Calculated properties

When monoclinic Mg$_2$(AsO$_4$)F in Cc is calculated with r²SCAN (remark: signs depend on the cell's orientation), the electronic contribution to the Pockels coefficient r$_{11}$ is -0.16 pm/V, the electronic contribution to the Pockels coefficient r$_{33}$ is -0.03 pm/V, the electronic contribution to the Pockels coefficient r$_{23}$ is 0.00 pm/V, the electronic contribution to the Pockels coefficient r$_{21}$ is -0.09 pm/V, the electronic contribution to the Pockels coefficient r$_{13}$ is 0.06 pm/V and the electronic contribution to the Pockels coefficient r$_{31}$ is 0.01 pm/V.
We ran r²SCAN on Zr5Ru4Cu in P4/mmm (remark: metallic, and in good metals electrons carry most of the heat) and found that its Pugh's ratio B/G is 2.29, its longitudinal sound velocity is 5.58 km/s, its transverse wave speed c$_T$ is 2.93 km/s, its mean sound velocity v$_m$ is 3.28 km/s, its T$_D$ is 378 K and its minimum lattice thermal conductivity is 0.95 W/(m K).
We ran r²SCAN on cubic Sc$_4$MgRh in F$\bar{4}$3m and found that its Sc 3d partial density of states at the Fermi level per eV per Sc atom is 1.17 and its Rh 4d partial density of states at the Fermi level per eV per Rh atom is 0.17.
We ran r2SCAN+rVV10 on monoclinic C$_{10}$H$_{24}$N$_2$O$_4$ in C2/m and found that its energy above the ground-state hull is 57 meV atom⁻¹, its E$_{coh}$ is 4.27 eV per atom and its crystallographic density D$_x$ is 1.17 g/cm³.
We ran r2SCAN+rVV10 on recoil-free γ-ray resonance absorption by antimony-121 in orthorhombic SbSI in Pnma and found that its isomeric shift of Sb referred to InSb is -6.88 mm/s, its Mössbauer quadrupole coupling of antimony is 7.43 mm/s, its Sb-site V$_{zz}$ is -17.0 ×10²¹ V/m² and its asymmetry parameter of the electric field gradient at Sb is 0.16.
When a hydrogen interstitial in monoclinic YCuSe$_2$ in C2/m is calculated with HSE06, the (-1/+1) thermodynamic transition level above the valence band edge is 0.91 eV and the (-1/+1) thermodynamic transition level below the conduction band edge is 1.06 eV.
When monoclinic YSc$_3$S$_6$ in P2$_1$/m (T = 300 K) is calculated with r²SCAN, the median group speed of heat-carrying modes in the direction of poorest heat conduction is 1.7 km/s and the median relaxation time of heat-carrying phonons along the lowest-κ direction is 5.4 ps.
We ran r²SCAN on Mo2Rh3Ir3 in Pm and found that its calculated energy band gap is 0.0 eV.
We ran PBEsol on triclinic In$_2$AlGaSe$_4$ in P1 (+1.6% (001) biaxial strain) (remark: doubtful) and found that its mean high-frequency relative permittivity is 11.49 and its static refractive index n(0) averaged over directions is 3.389.
We ran r²SCAN on monoclinic Pr$_2$Ta$_2$O$_7$Cl$_2$ in C2/m and found that its formation energy from the elements is -3.3 eV per atom.
We ran r²SCAN on monoclinic SnRuS in P2$_1$/c and found that its second-order elastic constant C$_{46}$ is -5.5 GPa.
We ran r²SCAN on K2MgV2O7 in P42/mnm and found that its NN V–O separation is 1.65 Å, its NN Mg–O separation is 1.96 Å and its NN K–O separation is 2.66 Å.